First-principles data

magnesium metaniobate (MgNb2O6) (Pbcn, no. 60) / r²SCAN / isochoric heat capacity (50 K): 15.3 J/(mol K) / isochoric heat capacity (100 K): 57.6 J/(mol K) / isochoric heat capacity (200 K): 127.8 J/(mol K) / isochoric heat capacity (298 K): 165.6 J/(mol K) / isochoric heat capacity (600 K): 205.2 J/(mol K) / isochoric heat capacity (1000 K): 216.9 J/(mol K)
YTe₂ (yttrium telluride) (P4/nmm, no. 129) / r2SCAN+rVV10 / vibrational entropy (50 K): 23.7 J/(mol K) / vibrational entropy (100 K): 59.4 J/(mol K) / vibrational entropy (200 K): 106.2 J/(mol K) / vibrational entropy (298 K): 135.0 J/(mol K) / vibrational entropy (600 K): 186.9 J/(mol K) / vibrational entropy (1000 K): 225.0 J/(mol K)
Ta₂NbSi₆ (tantalum niobium silicide) (C222, no. 21) / PBEsol+DMFT / electronic heat capacity coefficient γ: 7.929 mJ/(mol K²)
LaSbO4 (P21/c) / r²SCAN / isochoric heat capacity (50 K): 22.2 J/(mol K) / isochoric heat capacity (100 K): 51.6 J/(mol K) / isochoric heat capacity (200 K): 92.4 J/(mol K) / isochoric heat capacity (298 K): 115.2 J/(mol K) / isochoric heat capacity (600 K): 139.2 J/(mol K) / isochoric heat capacity (1000 K): 145.8 J/(mol K)